monoclinic KTl$_2$TcBr$_8$ (P2/m, monoclinic) by r²SCAN+rVV10 -> total magnetic moment per formula unit 2.03 μB
GdIn17As6Se36 (P1) by r²SCAN+rVV10 (remark: the magnetic order is undecided) -> total magnetic moment per formula unit 7.00 μB
hexagonal Ta$_2$NiB$_6$ (P6mm, hexagonal) by r²SCAN -> total magnetic moment per formula unit 0.00 μB
tetragonal rubidium tetrafluoroferrate(III) (P4/mmm, tetragonal) by r²SCAN -> total magnetic moment per formula unit 0.00 μB
orthorhombic Mo$_2$VSnS$_8$ (Imm2, orthorhombic) by HSEsol (remark: another spin order may be lower) -> total magnetic moment per formula unit 1.07 μB
monoclinic K$_2$MgMnF$_6$ (C2/m, monoclinic) by r²SCAN (remark: another spin order may be lower) -> total magnetic moment per formula unit 5.0 μB
rhombohedral Co$_3$Sn$_3$Ge$_3$IrTe$_6$ (R-3, rhombohedral) by r²SCAN -> total magnetic moment per formula unit 0.00 μB
cubic LiCo$_3$Ga$_4$ (Im-3m, cubic) by r²SCAN -> total magnetic moment per formula unit 0.00 μB
cubic Ni$_3$Mn$_4$ThO$_{12}$ (Im-3, cubic) by r²SCAN -> total magnetic moment per formula unit 8.0 μB
rhombohedral LaNdO$_3$ (R3c, rhombohedral) by r²SCAN (remark: 4f moments left out) -> total magnetic moment per formula unit 0.00 μB
monoclinic NiPtCo$_2$O$_4$ (P2/m, monoclinic) by GGA-PBE (remark: doubtful) -> total magnetic moment per formula unit 0.42 μB
monoclinic K$_2$AsS$_3$ (C2/m, monoclinic) by r²SCAN+rVV10 -> total magnetic moment per formula unit 0.00 μB
Sc2Ni3Si4 (Cmce) by r²SCAN -> total magnetic moment per formula unit 0.00 μB
cubic Sr$_2$OsGeO$_6$ (Fm-3m, cubic) by r²SCAN (remark: another spin order may be lower) -> total magnetic moment per formula unit 2.01 μB
triclinic Li$_3$AlSiO$_4$(CO$_3$) (P-1, triclinic) by HSE -> total magnetic moment per formula unit 0.00 μB
cubic MgCuGe (F-43m, cubic) by r²SCAN -> total magnetic moment per formula unit 0.00 μB